DFT results

Formula  Symmetry  System  Theory  Result  experimental value
Li2MnF5  C2/c  -  harmonic phonons (r2SCAN+U, with PBEsol+U's Born charges)  ratio of upper to lower edge of the lowest phonon band gap (r2SCAN+U, 1 if no gap) 1.06; zero-point vibrational energy (ZPVE) calculated with r2SCAN+U 56.9 meV per atom; vibrational entropy at 298 K (r2SCAN+U) 171.2 J/(mol K); phonon heat capacity at 298 K in the harmonic approximation (r2SCAN+U) 163.2 J/(mol K)  -
rock-salt MnO  Fm-3m  -  harmonic phonons (r2SCAN+U, with PBEsol+U's Born charges)  ratio of upper to lower edge of the lowest phonon band gap (r2SCAN+U, 1 if no gap) 1; zero-point vibrational energy (ZPVE) calculated with r2SCAN+U 49.6 meV per atom; vibrational entropy at 298 K (r2SCAN+U) 46.0 J/(mol K); phonon heat capacity at 298 K in the harmonic approximation (r2SCAN+U) 42.8 J/(mol K)  standard entropy 59.71 J/(mol K) (298.15 K), heat capacity 44.1 J/(mol K) (rock-salt, 298 K)
NiO  Fm-3m  -  harmonic phonons (r2SCAN+U, with PBEsol+U's Born charges)  ratio of upper to lower edge of the lowest phonon band gap (r2SCAN+U, 1 if no gap) 1.03; zero-point vibrational energy (ZPVE) calculated with r2SCAN+U 60.5 meV per atom; vibrational entropy at 298 K (r2SCAN+U) 37.0 J/(mol K); phonon heat capacity at 298 K in the harmonic approximation (r2SCAN+U) 40.2 J/(mol K)  standard entropy 38 J/(mol K) (cubic, 298 K), heat capacity 44.31 J/(mol K) (298 K)
Li4Co3Ti2O9  C2/m  -  harmonic phonons (r2SCAN+U, with PBEsol+U's Born charges)  ratio of upper to lower edge of the lowest phonon band gap (r2SCAN+U, 1 if no gap) 1; zero-point vibrational energy (ZPVE) calculated with r2SCAN+U 66.3 meV per atom; vibrational entropy at 298 K (r2SCAN+U) 308 J/(mol K); phonon heat capacity at 298 K in the harmonic approximation (r2SCAN+U) 347 J/(mol K)  -
Li2CrO3  Immm  -  r2SCAN+U, harmonic  ratio of upper to lower edge of the lowest phonon band gap (r2SCAN+U, 1 if no gap) 1; zero-point vibrational energy (ZPVE) calculated with r2SCAN+U 73.7 meV per atom; vibrational entropy at 298 K (r2SCAN+U) 87.0 J/(mol K)  -
Li4MnOF4  I4/mmm  -  harmonic phonons (r2SCAN+U, with PBEsol+U's Born charges)  ratio of upper to lower edge of the lowest phonon band gap (r2SCAN+U, 1 if no gap) 1; zero-point vibrational energy (ZPVE) calculated with r2SCAN+U 54.8 meV per atom; vibrational entropy at 298 K (r2SCAN+U) 210 J/(mol K); phonon heat capacity at 298 K in the harmonic approximation (r2SCAN+U) 208 J/(mol K)  -
Co3MnO4  I4/mmm  -  r2SCAN+U, harmonic  ratio of upper to lower edge of the lowest phonon band gap (r2SCAN+U, 1 if no gap) 1; zero-point vibrational energy (ZPVE) calculated with r2SCAN+U 53.2 meV per atom; vibrational entropy at 298 K (r2SCAN+U) 172.8 J/(mol K)  -
CoPt3O6  Cmmm  element: Co  harmonic phonons (r2SCAN+U, with PBEsol+U's Born charges)  ratio of upper to lower edge of the lowest phonon band gap (r2SCAN+U, 1 if no gap) 1.08; zero-point vibrational energy (ZPVE) calculated with r2SCAN+U 73.5 meV per atom; vibrational entropy at 298 K (r2SCAN+U) 180 J/(mol K); phonon heat capacity at 298 K in the harmonic approximation (r2SCAN+U) 180 J/(mol K); centroid of the Co partial vibrational DOS (r2SCAN+U) 169 cm⁻¹; average force constant of cobalt (r²SCAN+U) 113 N/m  -
MgVO2  P4/mmm  -  harmonic phonons (r2SCAN+U, with PBE+U's Born charges)  ratio of upper to lower edge of the lowest phonon band gap (r2SCAN+U, 1 if no gap) 1; zero-point vibrational energy (ZPVE) calculated with r2SCAN+U 67.8 meV per atom; vibrational entropy at 298 K (r2SCAN+U) 63.2 J/(mol K); phonon heat capacity at 298 K in the harmonic approximation (r2SCAN+U) 76.8 J/(mol K)  -
LiVPO4  Pnma  -  harmonic phonons (r2SCAN+U, with PBEsol+U's Born charges)  ratio of upper to lower edge of the lowest phonon band gap (r2SCAN+U, 1 if no gap) 1.07; zero-point vibrational energy (ZPVE) calculated with r2SCAN+U 87.4 meV per atom; vibrational entropy at 298 K (r2SCAN+U) 105.7 J/(mol K); phonon heat capacity at 298 K in the harmonic approximation (r2SCAN+U) 116.9 J/(mol K)  -
V2O(PO4)2F2  I4mm  -  r2SCAN+U, harmonic  ratio of upper to lower edge of the lowest phonon band gap (r2SCAN+U, 1 if no gap) 1.04; zero-point vibrational energy (ZPVE) calculated with r2SCAN+U 88.8 meV per atom; vibrational entropy at 298 K (r2SCAN+U) 255 J/(mol K); phonon heat capacity at 298 K in the harmonic approximation (r2SCAN+U) 248 J/(mol K)  -